Computed values

Compound, Symmetry, Case, Method, Remark, Result
SmHS, P-6m2, -, r2SCAN shifted to the HSE06 gap, -, ordinary refractive index at 589 nm 2.78; refractive index for 589 nm light polarised parallel to the c-axis 2.71
MnZr5As3, "P63/mcm, hexagonal", -, DFT-r2SCAN, -, Mn magnetic moment 2.77 μ_B; As magnetic moment 0.05 μ_B
"film of NiSi on Si(100), with F segregation", -, -, r2SCAN with HSE06 band edges, this method failed its lab check, n-type Schottky barrier height 0.64 eV; p-type Schottky barrier height 0.48 eV
RbCs2AsF6, "Fm-3m, cubic", +1.6% uniaxial strain parallel to [110], PET-MAD-S 1.6 (machine-learned potential), -, lowest zone-centre optic mode frequency (negative when imaginary) -66.62 cm-1
Ti4CuSnN2, P-6m2, -, DFT-r2SCAN, -, N(EF) including spin-orbit coupling 0.35 per eV per atom
C9H3BCl4F2N2, P-1, at 1.5 GPa, HSE06+D3(BJ), -, conduction-band effective mass 2.27 m_0
GaAlN2, P3m1, "temperature: 300, mass of: Ga, mass: 209.0", "Boltzmann equation in r2SCAN, with Ga's mass set to 209", -, "directionally averaged κL at 300 K from the r2SCAN phonon BTE with one element's mass altered 131.01 W/m-K; lattice thermal conductivity along the most conductive direction at 300 K (BTE, r2SCAN, atomic mass of one element changed) 152.15 W/m-K; κ_lat along the lowest-conductivity axis (T = 300 K, BTE, r²SCAN, mass of one atomic species changed) 88.74 W/m-K; κL,max/κL,min at 300 K (r²SCAN, BTE, mass of one element modified) 1.71; r2SCAN BTE isotope-pure κph at T = 300 K, averaged over directions, with one element assigned a different mass 152.47 W/m-K; mean fractional linewidth ⟨Γ/ω⟩ at T = 300 K from the phonon BTE (r2SCAN, one element assigned a different mass) 0.30 %"
VCrN, P-31m, -, SevenNet-l3i5 (machine-learned potential), -, average volume per atom 10.1 Å³ per atom